First-principles data

compound & symmetry & theory & result \\
\hline
EuTc2O8 & P-3m1 & r2SCAN+rVV10 & local magnetic moment on Eu 6.43 μ_B; local magnetic moment on Tc 0.09 μ_B \\
ordered Hf0.75Zr0.25Co2 & R3m & DFT (r2SCAN) & local magnetic moment on Zr -0.33 μ_B \\
MnFe3Sn2P6O24 & R3 & r2SCAN+U & local magnetic moment on Mn 4.12 μ_B \\
CoFe3 & Cmmm & DFT (r2SCAN) & local magnetic moment on Co 1.91 μ_B \\
FeCo3Ca2Sr2O12 & Pm & r2SCAN+U & local magnetic moment on Fe 3.42 μ_B \\
Rb4PdO4 & C2/m & DFT (r2SCAN) & local magnetic moment on Pd 0.66 μ_B \\
Ba4Pa3VO12 & Im-3m & DFT (r2SCAN) & local magnetic moment on Pa 0.27 μ_B; local magnetic moment on V 2.20 μ_B \\
BiMg30CoO32 & P4/mmm & r2SCAN+U & local magnetic moment on Co 1.85 μ_B \\
Rh2NiSb & P4/mmm & DFT (r2SCAN) & local magnetic moment on Rh 0.21 μ_B; local magnetic moment on Ni 0.63 μ_B \\
La2YIr & Pnma & DFT (r2SCAN) & local magnetic moment on La 0.05 μ_B; local magnetic moment on Y 0.05 μ_B \\
AgIrSr3 & C2/m & DFT (r2SCAN) & local magnetic moment on Ir 0.26 μ_B \\
VP2O7 & P21 & r2SCAN+U & local magnetic moment on V 0.82 μ_B \\